r²SCAN predicts that zirconium silicate (I4<sub>1</sub>/amd, No. 141) has a compressive thermal stress along a per unit temperature rise in a fixed cell at 300 K of 1.7 MPa/K, a ∂P<sub>b</sub>/∂T at constant strain at 300 K of 1.7 MPa/K and a thermal pressure slope ∂P<sub>th</sub>/∂T along c at 300 K of 2.6 MPa/K.